Simulation summary

CaNpTiO6 (P-31c); r²SCAN+U; formation energy relative to the convex hull 38 meV atom⁻¹; crystallographic density Dx 5.71 g/cm^3
C15H24Cl2FeN24O8 (R3); r²SCAN+rVV10; formation energy relative to the convex hull 527 meV atom⁻¹; cohesive energy (E_coh) 4.27 eV atom⁻¹; crystallographic density Dx 1.87 g/cm^3